CaFe7O12 (Im-3, No. 204) by WC (remark: not the ground state) => total magnetic moment 14.00 μB/formula unit
LiGdCu2P2 (P-3m1, No. 164) by DFT-r2SCAN (remark: the magnetic order is undecided) => total magnetic moment per formula unit 7.00 μB
Rb2PdF5 (P4/mmm, No. 123) by DFT-HSE06 => net magnetic moment 0.00 μB/formula unit
TaWNi2B2 (Pmn21, No. 31) by DFT-r2SCAN => total magnetic moment 0.00 μB per formula unit